Formula; Symmetry; System; Method; Remark; Result
Zr6IrPd5; Immm; -; DFT (r2SCAN); -; "Zr–Pd nearest-neighbor distance 2.79 Å; Zr–Ir nearest-neighbor distance 2.80 Å"
weberite-type TaSm3O7; #20; -; DFT (r2SCAN); -; "one-dimensional rms displacement of Sm atoms at 298 K 0.070 Å; one-dimensional rms displacement of Ta atoms at 298 K 0.059 Å; one-dimensional rms displacement of O atoms at 298 K 0.088 Å"
Tl2SnS2; P-3m1; (0001) surface; DFT-PBEsol; -; surface energy per unit area 0.11 J/m²
NiNa2H6; #225; -; DFT (r2SCAN); -; "electronic dielectric constant 3.16; lattice contribution to the permittivity ε_latt 3.59; refractive index 1.78; optical birefringence 0.000; electronic zero-frequency reflectivity R(0) 0.078; αe 8.70 Å³ per formula unit"
Na2Pr4O2Cl9; P21/m; at 300 K; DFT (r2SCAN); -; "phonon frequency at 50% of cumulative κ_lat (grain size 100 nm) 38 cm^-1; phonon frequency at 90% of cumulative κ_lat (grain size 100 nm) 412 cm^-1"
Tl2MnCl3F; Immm; -; r²SCAN+U+rVV10; -; mean local plus induced spin moment per Mn atom 5 μ_B
Rb2HfBr2F4; I4/mmm; -; r²SCAN+rVV10; -; energy separation between the two highest valence bands 0.00 eV
alpha-oxygen; -; 6 GPa; DFT (LDA); -; magnetic moment 1.00 μB/atom
Ag2ZrTeO6; R-3; -; DFT (r2SCAN); -; static dielectric constant 21.8
Zn3Rb2SiAs4; #21; (101) face; DFT (r2SCAN); on (101), next to As and Zn; "energy barrier for dissociating gaseous H2 on the surface (r²SCAN) 0.762 eV; activation barrier Ea for H2(ads) dissociation calculated with the r2SCAN functional 0.83 eV; DFT-r2SCAN transition-state energy for bond cleavage in H2 0.76 eV; r2SCAN dissociative adsorption energy of H2 (adjacent fragments) 0.15 eV"
PtCoMn6; #123; -; DFT (r2SCAN); metallic, and in good metals electrons carry most of the heat; "bulk-to-shear modulus ratio 1.45; vl 5.11 km/s; vt 3.06 km/s; mean sound speed 3.39 km/s; characteristic Debye temperature Θ 424 K; amorphous limit of the lattice thermal conductivity 1.1 W/m-K"
ZrHf2Mg; #123; -; DFT (r2SCAN); -; "absolute value of the nuclear quadrupole coupling constant of hafnium 599 MHz; highest Hf NQR frequency 128 MHz; Vzz(Zr) -2.60 ×10²¹ V/m²; ηQ(Zr) 0.00; absolute value of the nuclear quadrupole coupling constant of zirconium 11.1 MHz; highest Zr NQR frequency 3.32 MHz"
Zn2PtY3; #164; -; DFT (r2SCAN); -; "shear elastic modulus 38.9 GPa; E 101 GPa; Poisson's ratio (μ) 0.30; calculated density 7.48 g cm⁻³; bulk modulus (K) 82.5 GPa; A^U 0.14"
VO(PO4); P4/n; Ti on V's site, in the growth that favours it most; r²SCAN+rVV10 with HSE06 band edges; further charges may be stable; formation energy for EF in the middle of the band gap 1.42 eV
TiZrBi2O7; #1; -; r²SCANh; -; magnetic moment 0.00 μB/atom
IrLaAsO; #129; -; DFT (r2SCAN); -; "average net Bader charge per La atom 1.99 e; average net Bader charge per Ir atom -0.48 e; average net Bader charge per As atom -0.16 e; average net Bader charge per O atom -1.35 e"
AlGa2La; #38; -; DFT (r2SCAN); -; "elastic stiffness C44 32.4 GPa; elastic stiffness C55 65.4 GPa; elastic stiffness C66 56.6 GPa"
Ga2Zn2Au2Ca; #166; -; DFT (r2SCAN); metallic, and in good metals electrons carry most of the heat; "bulk-to-shear modulus ratio 3.99; vl 3.38 km/s; vt 1.46 km/s; mean sound speed 1.65 km/s; characteristic Debye temperature Θ 184 K; amorphous limit of the lattice thermal conductivity 0.49 W/m-K"
chromium orthophosphate (CrPO4); #62; -; r²SCAN+U; -; "P–O nearest-neighbor distance 1.51 Å; Cr–O nearest-neighbor distance 1.92 Å"
Pt2Sr3Ge4; #12; -; DFT (r2SCAN); -; "wavelength of the reflectance dip 420 nm; reflectivity at the bottom of the spectral dip 38 %"
CaLaAu2; Fm-3m; -; DFT (r2SCAN); -; "elastic stiffness C11 98.4 GPa; elastic stiffness C12 51.8 GPa; elastic stiffness C44 21.6 GPa"
AgLuS2; #109; 6 GPa; hybrid DFT (HSE06); -; "computed lowest direct bandgap 3.638 eV; direction-averaged hole mass mh (harmonic mean) 0.427 m₀"
Ga2AgGe; #123; -; DFT (r2SCAN); doubtful: it relaxed to a cell whose proportions differ from the given one's by over 8%; V/N 18.0 Å3/atom
MoRh2O6; #136; -; DFT (r2SCAN); -; computed band-gap energy 0.00 eV